- calcium phosphide CaP7 (P2_1/c), (001)-oriented surface, outermost layer CaP, subsurface 2 P: r2SCAN empty surface states below conduction bottom 0.47 eV, tensile surface stress averaged over directions 0.3 N/m
- intermetallic Ti6Fe3CoZn2 (I4mm): PBEsol (remark: doubtful: the cell and its end members may not have kept one structure) energy of mixing from Ti3Fe2Zn and Ti3Co2Zn in the P4/mmm structure 1.012 meV/atom